Calculations on Mn on Ga's site in GaAlN2 (space group I-42d) with r2SCAN with HSE06 band edges yield a unpaired electrons (charge +2) of 2, a unpaired electrons (charge +1) of 3, a unpaired electrons (charge 0) of 4 and a unpaired electrons (charge -1) of 5.

Calculations on As on S's site in AgScP2S6 (space group P-31c) with r2SCAN+rVV10 with HSE06 band edges yield a unpaired electrons (charge +1) of 0.00, a unpaired electrons (charge 0) of 1 and a unpaired electrons (charge -1) of 0.00.